Simulation summary

Si2CO6 [I41/amd] by r²SCAN+rVV10 => total magnetic moment 0.00 μB/formula unit
wollastonite-type calcium metagermanate by r2SCAN => total magnetic moment 0.00 μB/formula unit
trigonal CoIr₂ [P-3m1] by PBE (remark: other calculations of this phase find no net moment) => total magnetic moment 1.58 μB/formula unit
LaFe2AsN [Cmcm] by r2SCAN => total magnetic moment 0.00 μB/formula unit